DFT results

Task: estimate the BLYP result for Mg2PtZn3 [R-3m, #166].
Answer: unit cell volume (hexagonal axes) 302.8 Å³ and number of formula units Z 3

Q: What does r2SCAN give for La3SbN [Cmcm]?
A: The unit cell volume is 544.6 Å³ and the number of formula units Z is 4.